| crystal | symmetry | case | theory | calculated bandgap [eV] | experimental value |
|---|---|---|---|---|---|
| α-Al2O3 | R-3c | at the r²SCAN equilibrium geometry | HSE06 with spin-orbit coupling | 8.10 | band gap 8.8 eV (α, 300 K) |
| SnAsSe3 | - | ultrathin sheet, bilayer, 180° twist, Se on top of Se | r2SCAN meta-GGA | 0.00 | - |
| monoclinic InK2CsO3 | C2/m | - | HSE06 hybrid DFT | 3.55 | - |
| AlSb | P42/mnm | on the lattice of GaSb | GW (G0W0 from HSE06) | 1.56 | unstrained AlSb (F-43m): band gap 1.58 eV (indirect) |
| trigonal Fe2O7C2 | P321 | - | r²SCAN+U | 3.14 | - |
| hexagonal ReBaH9 | P63/mmc | - | r2SCAN meta-GGA | 4.32 | - |
| orthorhombic Pd4Sr2Si3 | Cmce | - | HSE06 hybrid DFT | 0.00 | - |
| rhombohedral Ga4HgP4S | R3m | - | DD-RSH-CAM | 2.15 | - |